DFT results

| crystal | symmetry | method | remark | result |
|---|---|---|---|---|
| ScNi4Al | F-43m | r2SCAN | - | cell volume V 301.4 Å³; number of atoms in the cell 24; volume per atom 12.56 Å³ |
| BiAuTe2 | P3m1 | r²SCAN+rVV10 | - | conventional cell volume 127.0 Å³; number of atoms in the cell 4; volume per atom 31.76 Å³ |
| HfNbC2 | P-6m2 | PBEsol | - | unit cell volume (4 atoms) 54.53 Å³; volume per atom 13.63 Å³ |
| K2MnS2 | Ibam | HSE06 | - | volume of the unit cell (Z = 4) 546.2 Å³; volume per atom 27.31 Å³ |
| Rb2Zn3TeS3 | Cc | r²SCAN+rVV10 | - | unit cell volume 928.8 Å³; number of atoms in the cell 36; volume per atom 25.80 Å³ |
| TiIr2In | Fm-3m | GAM | - | unit cell volume 258.2 Å³; number of formula units Z 4 |
| ScGaAlN3 | Cc | vdW-DF2 | - | unit cell volume 309.7 Å³; number of formula units Z 4; volume per atom 12.90 Å³ |
| zinc blende indium monoantimonide | - | PBE | - | unit cell volume 292.2 Å³; number of formula units Z 4 |
| Pt4In | P4/mmm | r2SCAN | - | unit cell volume (20 atoms) 320.0 Å³ |
| Ti2P | Pnnm | r2SCAN | - | unit cell volume (Z = 12) 546.1 Å³; volume per atom 15.17 Å³ |
| BaMnPd3B | Pnma | PBE | - | volume of the unit cell 435.1 Å³; number of atoms in the cell 24; volume per atom 18.13 Å³ |
| GaAl3N2As2 | Cm | PBEsol | - | cell volume V (16 atoms) 250.0 Å³; volume per atom 15.62 Å³ |
| TiPtCuAl | F-43m | r2SCAN | - | conventional cell volume (Z = 4) 228.6 Å³; volume per atom 14.29 Å³ |
| WSTe | P63mc | MACE-MPA-0+D3(BJ) (machine-learned potential) | - | unit cell volume (Z = 2) 127.0 Å³ |
| bct elemental silicon | I4/mmm | PET-OMAD-S (machine-learned potential) | - | cell volume (8 atoms) 169.2 Å³ |
| Cu2HgO4 | I41/a | r2SCAN | - | unit cell volume 310.2 Å³; number of formula units Z 4 |
| Nd3TaO7 | Cmcm | r2SCAN | - | volume of the unit cell (Z = 4) 631.4 Å³ |
| stannic sulfide | R-3m | rVV10 | - | cell volume V (hexagonal axes, Z = 9) 637.7 Å³ |
| AlIn2N3 | P-3m1 | MACE-MPA-0 (machine-learned potential) | - | volume of the conventional unit cell (6 atoms) 68.72 Å³ |
| Zr3Bi2 | R-3m | HSE06 | - | cell volume (hexagonal axes, 30 atoms) 768.7 Å³; volume per atom 25.62 Å³ |
| rock salt radium selenide | - | r2SCAN | - | unit cell volume (8 atoms) 321.0 Å³ |
| LuCN | C2/m | MACE-MPA-0 (machine-learned potential) | doubtful: it relaxed to a cell whose proportions differ from the given one's by over 8% | volume of the conventional unit cell (12 atoms) 158.2 Å³; volume per atom 13.18 Å³ |
| BaNiC | P-3m1 | r2SCAN | - | unit cell volume (Z = 8) 482.9 Å³; volume per atom 20.12 Å³ |
| WRu2Cu | Fm-3m | HSE06 | - | unit cell volume 218.2 Å³; number of formula units Z 4 |